DFT results

Compound	Symmetry	Case	Method	Remark	Result
MgMnCu4Si2S8	Pm	-	HSE06	-	density 3.541 g/cm³; mean distance to the nearest neighbour 2.219 Å; lattice constant a 6.199 Å; lattice constant b 7.562 Å; lattice constant c 6.462 Å; β of the conventional cell 90.00 °
rhombohedral O8Se2Tl3	R-3m, #166	-	r2SCAN+rVV10	-	interband ε2 (3 eV) 0.29; interband ε2 (5 eV) 4.9
CaCo2B2N	I4/mmm	-	r2SCAN	-	energy of formation -0.61 eV per atom
tetragonal LuNbO4	P4/nbm, #125	-	r2SCAN+D3(BJ)	doubtful	hole mass (harmonic mean over directions) 6.206 m_e
triclinic MnO6Sc2V	P1, #1	-	r2SCAN+U and HSE06	-	static permittivity 20.8
rhombohedral Bi3InSe6	R3m, #160	holes	r2SCAN + SOC	The undoped crystal's own electrons and holes change the coefficient by 10 μV/K or more up to 10¹⁸ per cm³ at 300 K, up to 10¹⁹ at 600 K and up to 10²⁰ at 900 K, and the second set's often at heavier doping and lower temperature too. Those values, of which some even have their sign reversed, hang on the gap, and on giving electrons and holes the same relaxation time. r2SCAN usually makes a gap too narrow. HSE06 gives these bands a gap of 0.29 eV	Seebeck coefficient at 600 K (doping 1e+18 per cm³) -54 μV/K; Seebeck coefficient at 600 K (doping 1e+19 per cm³) 227 μV/K; Seebeck coefficient at 600 K (doping 1e+20 per cm³) 148 μV/K; Seebeck coefficient at 600 K (doping 1e+21 per cm³) 104 μV/K
anti-CdCl2-type Cs2O	-	-	r2SCAN+rVV10	-	isochoric specific heat at 298 K 0.256 J/(g K)
Y2Cu4GaAl3	P-4m2	-	r2SCAN	-	nearest neighbours (Cu–Al) 2.39 Å; nearest neighbours (Cu–Ga) 2.46 Å; nearest neighbours (Y–Cu) 3.14 Å
IrSbTe	P213	(001) surface, 6.4 Å film	HSE06	-	calculated smallest direct gap 0.829 eV
monoclinic Al8C2OS7	Cm, #8	(010) plane strained biaxially by -1.5%	MACE-MPA-0 (machine-learned potential)	-	energy relative to the unstrained cell 2.869 meV/atom; mean in-plane stress, positive in tension -1.629 GPa
Ag2MgGeO4	I-4	N on O's site	r2SCAN with HSE06 band edges	-	unpaired electrons (charge +1) 0.00; unpaired electrons (charge 0) 1; unpaired electrons (charge -1) 0.00
rhombohedral Mg5Si	R-3m, #166	-	r2SCAN	-	volume 21.1 Å³ per atom
trigonal Al2CGa	P-3m1, #164	-	G0W0 from r2SCAN	-	lifetime of electrons at 2 eV by G0W0 11.7 fs; inelastic mean free path of electrons at 2 eV by G0W0 9.6 nm; inelastic mean free path of electrons at 5 eV by G0W0 2.3 nm; lifetime of holes at 2 eV by G0W0 14.4 fs; inelastic mean free path of holes at 2 eV by G0W0 8.8 nm
tetragonal HfNi2Si2	I4/mmm, #139	-1.5% [100] uniaxial strain	PBEsol+DMFT	-	largest lasting moment of a d shell in the paramagnet 0.056 μB; largest instantaneous moment of a d shell 0.962 μB; mass enhancement of the quasiparticles 1.137
monoclinic Ac2O6PuRb3	C2/m, #12	-	HSE06	-	calculated least direct gap 2.18 eV
FeCo3Pd2	P-3m1	(10-10) surface, 4.5 Å film	PBEsol+DMFT	-	largest lasting moment of a d shell in the paramagnet 2.604 μB; largest instantaneous moment of a d shell 2.819 μB
ZrAl3(001)/cubic ZnS(110)	-	-	r2SCAN+rVV10	this method failed a lab check: work of separation	work of separation 1.28 J/m²
AlGaTa2O8	Cm	-	PET-MAD-S 1.6 (machine-learned potential)	without LO-TO splitting	top optical phonon 936 cm⁻¹
orthorhombic BaO5Sm2Zn	Pnma, #62	-	r2SCAN	-	bulk over shear modulus 2.23; longitudinal sound speed 5.35 km/s; transverse sound speed 2.84 km/s; mean sound speed 3.17 km/s; Debye temperature 386 K; minimum lattice thermal conductivity 1.0 W/(m K)
rhombohedral Ca2Pd2Pt7Sr	R-3m, #166	-	r2SCAN	-	nearest neighbours (Pt–Pt) 2.67 Å; nearest neighbours (Pd–Pt) 2.71 Å; nearest neighbours (Ca–Pt) 3.08 Å; nearest neighbours (Sr–Pd) 3.12 Å
wurtzite-stannite Cu2HgSe4Si	-	substitutional P impurity at the Si site, growth conditions most conducive to defect formation	r2SCAN with HSE06 band edges	-	formation energy with Fermi level in mid gap 1.07 eV
monoclinic Ag3Ir2Ni	C2/m, #12	-	PBEsol	-	energy of formation 0.35 eV per atom
MnCoZnGa	I-42m	-	r2SCAN	-	mean Bader charge (Mn) 0.46 e; mean Bader charge (Co) -0.28 e; mean Bader charge (Zn) -0.03 e; mean Bader charge (Ga) -0.15 e
monoclinic Ga11NbO28Pr6	C2, #5	-	Meep, on r2SCAN with the gap of HSE06	-	wire-grid extinction ratio at 193 nm 10.7 dB; wire-grid transmittance at 193 nm 53 %
monoclinic C2H8Co3O10S2	P21/c, #14	-	r2SCAN+rVV10	-	shear modulus 26.3 GPa; Young's modulus 66.2 GPa; Poisson ratio 0.26; density 3.14 g/cm³; hydrostatic bulk modulus 41.9 GPa; universal anisotropy index 0.80
triclinic ordered Sb2Se2.25S0.75	P-1, #2	-	r2SCAN+rVV10	-	elastic constant (C24) 0.2 GPa; elastic constant (C25) -0.2 GPa; elastic constant (C26) 0.0 GPa; elastic constant (C34) 0.0 GPa; elastic constant (C35) 0.0 GPa; elastic constant (C36) 0.1 GPa
YbMn2Si2	I4/mmm	-	r2SCAN	-	elastic constant (C11) 152 GPa; elastic constant (C12) 24.1 GPa; elastic constant (C13) 46.3 GPa; elastic constant (C33) 186 GPa; elastic constant (C44) 65.9 GPa; elastic constant (C66) 57.1 GPa
TlAgTeO3	Iba2	-	r2SCAN+rVV10	-	elastic constant (C44) 8.2 GPa; elastic constant (C55) 15.0 GPa; elastic constant (C66) 8.7 GPa
rhombohedral AsSiTe3	R-3, #148	-	r2SCAN+rVV10	-	volume 29.7 Å³ per atom
hexagonal ordered GaSe0.75S0.25	P63mc, #186	+1.2% [1-100] uniaxial strain	EV93	-	hole mass (harmonic mean over directions) 0.412 m_e
Hf2TiV3In2C2	Fmmm	-	r2SCAN	-	density 8.837 g/cm³; mean distance to the nearest neighbour 2.254 Å; lattice constant a 7.973 Å; lattice constant b 8.460 Å; lattice constant c 9.041 Å; mean distance from Ti to its 2 nearest neighbours 2.154 Å
monoclinic F7LaSn	P21, #4	-	r2SCAN	signs depend on the cell's orientation	Pockels coefficient (r63) -0.05 pm/V; Pockels coefficient (r41) -0.02 pm/V